Computed values

DFT-r2SCAN predicts that Mg6NiPt5 in Cmmm has a unscreened plasma energy of free electrons of 6.67 eV, a least unscreened plasma energy over polarisations of 6.17 eV, a lowest plasmon of 16.06 eV, a plasmonic quality −ε1/ε2 at 633 nm of 0.57, a sunlight absorbed by an opaque piece of 31 % and a daylight through a 10 nm film of 26 %.

r²SCAN+rVV10 gives a film of LaAlO3(110) (Pm-3m) on Bi2Se3O10(100) (C2/c) a work of separation of 0.739 J/m², a shortest distance across of 1.99 Å and an interface dipole of -0.818 eV.

r²SCAN0 predicts that AgInMg2Se4 in I-42m (P = 2 GPa) has a theoretical smallest direct gap of 3.229 eV.

SCAN+rVV10 gives BaP2Ta in R-3m an energy of formation of -0.9 eV per atom.

PBEsol+DMFT predicts that CuO3Rh in C2/m (lattice parameters set to CoCuO3 values) has a largest lasting moment of a d shell in the paramagnet of 0.482 μB, a largest instantaneous moment of a d shell of 1.289 μB and a mass enhancement of the quasiparticles of 1.970.

DFT-r2SCAN predicts that LaMnNi2 in R-3m has a plasma frequency of 3.10 eV, a rms Fermi velocity of 3.46 ×10⁵ m/s, a resistivity times mean free path of 18.8 ×10⁻¹⁶ Ω m², a lowest plasma frequency of 2.44 eV, a highest plasma frequency of 3.38 eV and a resistivity times mean free path along best axis of 16.1 ×10⁻¹⁶ Ω m².

DFT-r2SCAN gives AsCu4 in I4/m (uniaxially strained by +2.4% along [110]) a lowest optical phonon at the zone centre (negative if imaginary) of 110.7 cm⁻¹.

DFT-r2SCAN gives PdPt3Si4Y2 in P-4m2 a reflectance (450 nm) of 36 %, a reflectance (550 nm) of 42 %, a reflectance (633 nm) of 48 % and a reflectance (650 nm) of 51 %.